compound	space group	functional	result
In3O3(PO4)	#160	r2SCAN meta-GGA	hole mass (in the ab plane) 3.9 m_e; hole mass (along c) 6.4 m_e
PuB4O8	#15	r2SCAN meta-GGA	hole mass (at 2° from c) 4.2 m_e; hole mass (along b) 9.0 m_e; hole mass (at 2° from the normal to the bc plane) 31 m_e
LiMgN	#62	r2SCAN meta-GGA	hole mass (along b) 0.84 m_e; hole mass (along c) 1.8 m_e; hole mass (along a) 4.9 m_e